First-principles data

Task: estimate the r²SCAN result for ScZrAu4 [No. 123].
Answer: unscreened Drude plasma energy 3.42 eV, lowest principal unscreened plasma frequency 1.81 eV, ħω of the lowest plasmon 11.71 eV, opaque-surface solar absorptance α_sol 51 %, visible light transmittance of a 10 nm film 20 % and hyperbolic window width 0.00 eV

Task: estimate the r2SCAN+SOC result for holes in lithium peroxide [No. 62].
Answer: maximum PF/τ at 300 K 15 ×10¹⁰ W/(m K² s), maximum PF/τ at 600 K 39 ×10¹⁰ W/(m K² s) and maximum PF/τ at 900 K 60 ×10¹⁰ W/(m K² s)